Simulation summary

r2SCAN+SOC gives HfMo2Si2C5 [P3m1] an electronic DOS in a window of about ±0.2 eV centered on the Fermi energy of 0.348 states/eV per atom.
vdW-DF2 gives LaIrGa3 [I4mm] an electronic DOS in a window of about ±0.2 eV centered on the Fermi energy of 0.673 states/eV per atom.
r2SCAN gives InYAl [P-62m] (on the lattice of InYZn) an electronic DOS in a window of about ±0.2 eV centered on the Fermi energy of 0.538 states/eV per atom.
r2SCAN gives CuSn2 [Fm-3m] (remark: doubtful) an electronic DOS in a window of about ±0.2 eV centered on the Fermi energy of 0.448 states/eV per atom and an average electron speed at the Fermi level of 11.48 10⁵ m/s.